LiLaSb2O7 in I-4m2
functional: DFT (PBEsol)
unit-cell volume (Z = 2): 301.1 Å³
volume per atom: 13.69 Å³

Cs₂YAgCl₆ (cesium yttrium silver chloride) in I4/mmm
functional: DFT (PBEsol)
unit-cell volume (Z = 2): 588.0 Å³
volume per atom: 29.40 Å³

Rb2KPdCl5F in Cm
functional: HSE06 hybrid DFT
unit-cell volume (20 atoms): 560.9 Å³

CdHgSTe in P3m1
functional: r2SCAN meta-GGA
unit-cell volume: 122.3 Å³
number of formula units Z: 1